First-principles data

Q: What does DFT (PBEsol) give for Mg2InAsN4 (Pmn21)?
A: The cell volume V (Z = 2) is 205.1 Å³.

Task: estimate the DFT (r2SCAN) result for ZnAc2O4 (Cmce).
Answer: cell volume (Z = 4) 419.2 Å³